non-crystalline (SnO2)0.667(Ga2O3)0.212(ZnO)0.121 was studied in r2SCAN with HSE06's shift (remark: a learned potential made the glass), where its RI at 633 nm equals 2.025.

Within r2SCAN with HSE06's shift, non-crystalline In2O3–Ga2O3 (56 mol% In2O3, 44 mol% Ga2O3) (remark: a learned potential made the glass) is found to have a RI at 633 nm of 2.048.

non-crystalline Ga2O3–In2O3 (57 mol% Ga2O3, 43 mol% In2O3) was studied in r2SCAN with HSE06's shift (remark: a learned potential made the glass), where its RI at 633 nm equals 2.004.

non-crystalline Si65H22N7C6 (ρ = 2.010 g/cm³) was studied in r2SCAN with HSE06's shift (remark: a learned potential made the glass; this method failed a lab check: refractive index), where its RI at 633 nm equals 3.533.

Within r2SCAN with HSE06's shift, non-crystalline B61C21N18 (at.%, ρ = 2.033 g/cm³) (remark: a learned potential made the glass; this method failed a lab check: refractive index) is found to have a RI at 633 nm of 2.784.

Within r2SCAN with HSE06's shift, non-crystalline (In2O3)0.504(HfO2)0.286(ZnO)0.211 (remark: a learned potential made the glass) is found to have a RI at 633 nm of 2.092.

non-crystalline B43H30N27 (ρ = 2.489 g/cm³) was studied in r2SCAN with HSE06's shift (remark: a learned potential made the glass; this method failed a lab check: refractive index), where its RI at 633 nm equals 2.449.

Within r2SCAN with HSE06's shift, non-crystalline (In2O3)0.538(SnO2)0.385(SiO2)0.077 (remark: a learned potential made the glass) is found to have a RI at 633 nm of 2.072.

Within r2SCAN with HSE06's shift, non-crystalline Si47C24H20N9 (ρ = 2.369 g/cm³) (remark: a learned potential made the glass; this method failed a lab check: refractive index) is found to have a RI at 633 nm of 2.723.

Within r2SCAN with HSE06's shift, non-crystalline (In2O3)0.331(Al2O3)0.322(SnO2)0.347 (remark: a learned potential made the glass) is found to have a RI at 633 nm of 1.935.